Simulation summary

S-site Br in argyrodite Ag<sub>7</sub>PS<sub>6</sub> (at (0.97, 0.97, 0.97), Wyckoff 4a) was studied in r²SCAN with HSE06 band edges, where its charge-state transition level (1+/1-) referenced to the VBM equals 1.83 eV and its charge-state transition level (1+/1-) under the CBM equals 0.13 eV.
Within r²SCAN+rVV10 with HSE06 band edges, interstitial S in RbDyS2 [R-3m] (remark: further charges may be stable; 4f levels left out) is found to have a charge-state transition level (2+/0) referenced to the VBM of 0.44 eV, a charge-state transition level (2+/0) under the CBM of 2.75 eV, a charge-state transition level (0/2-) referenced to the VBM of 3.02 eV and a charge-state transition level (0/2-) under the CBM of 0.17 eV.
I4/m Ti5Se4(100) on Fm-3m ZrO2(111) was studied in r²SCAN+rVV10, where its closest atomic contact across the interface equals 1.87 angstrom and its dipole-induced potential shift at the interface equals 0.421 eV.
Al<sub>3</sub>BaGe<sub>3</sub> [Pm-3n, no. 223] was studied in r2SCAN meta-GGA, where its average volume per atom equals 25.1 Å^3/atom.
Within r²SCAN with HSE06 band edges, La5Si3 on Si(001), with segregated Be (remark: this method failed its lab check) is found to have an n-type SBH of 0.36 eV and a p-type SBH of 0.76 eV.
chalcopyrite AgGaSe<sub>2</sub> [I-42d, no. 122] was studied in r²SCAN+rVV10, where its mean Bader charge on silver atoms equals 0.34 e, its mean Bader charge on gallium atoms equals 1.09 e and its mean Bader charge on selenium atoms equals -0.71 e.
Within r2SCAN meta-GGA, EuOsRhB2 [F222] is found to have an unscreened plasma frequency of 2.52 eV, an rms band velocity at the Fermi level of 2.14 ×10⁵ m/s, a λ × ρ<sub>0</sub> of 24.3 ×10⁻¹⁶ Ω m², a smallest principal plasma frequency of 1.74 eV, a ħω_p (max) of 3.00 eV and a product of resistivity and electron mean free path along the most favourable axis of 20.1 ×10⁻¹⁶ Ω m².
Cl<sub>6</sub>HfLi<sub>2</sub> [R-3, no. 148] was studied in r²SCAN+D3(BJ)-ATM, where its average volume per atom equals 22.5 Å^3/atom.
Ca-site Co in walstromite (BaCa<sub>2</sub>O<sub>9</sub>Si<sub>3</sub>) (2i site, fractional coordinates 0.27, 0.22, 0.49, growth regime where this defect forms most readily) was studied in r²SCAN with HSE06 band edges, where its formation energy E<sub>f</sub> of the defect with charge -1 for a Fermi level at the top of the valence band equals 5.68 eV.
Within r²SCAN+rVV10, Cs6HfS4 [P63mc] is found to have an E<sub>coh</sub> per atom of 3.47 eV atom⁻¹, a theoretical density of 4.16 g/cm³ and a formation energy per atom including spin-orbit coupling of -1.317 eV atom⁻¹.
K<sub>3</sub>LuO<sub>8</sub>P<sub>2</sub> [P2<sub>1</sub>/m, no. 11] was studied in HSE06 hybrid DFT, where its calculated E<sub>g</sub> equals 7.06 eV.
Within r²SCAN+rVV10, Sc<sub>4</sub>SeTe<sub>5</sub> [C2/m, no. 12] (at T = 600 K) is found to have a third- to second-order force ratio F<sub>3</sub>/F<sub>2</sub> in percent at classical thermal displacements of 29, a percent 4-phonon contribution to τ⁻¹ of heat-carrying phonons of 13 and a percentage contribution of tunneling to thermal conductivity of 12.
Ca<sub>6</sub>Ni<sub>5</sub>O<sub>15</sub> [P2<sub>1</sub>, no. 4] was studied in HSE06 hybrid DFT, where its maximum magnitude of the atomic-sphere moment μ(Ni) equals 0.86 Bohr magnetons and its maximum magnitude of the atomic-sphere moment μ(O) equals 0.14 Bohr magnetons.
Within HSE06 hybrid DFT, a neutral Se-on-Mo antisite (next to 2 S, 2 Se and 2 Te) in Mo<sub>4</sub>SSe<sub>3</sub>Te<sub>4</sub> [P1, no. 1] (24-atom supercell, referenced to the pure elements) (remark: doubtful: it includes the strain energy of another functional's geometry) is found to have a formation enthalpy of 4.79 eV.
Within r²SCAN with HSE06 band edges, the largely disordered Hf<sub>3</sub>Be/amorphous HfO<sub>2</sub> interface, interfacial oxygen 4.5 nm⁻² (remark: a learned potential made the glass; doubtful) is found to have a p-type SBH of 4.627 eV.
Au<sub>2</sub>IrO<sub>3</sub> [Pm, no. 6] was studied in r2SCAN meta-GGA (remark: the magnetic order is undecided), where its largest site-resolved magnetic moment equals 0.32 Bohr magnetons, its absolute spin polarisation at the Fermi level equals 0.00 % and its ferromagnetic stabilization energy relative to the lowest competing magnetic order equals 0.0 meV per magnetic atom.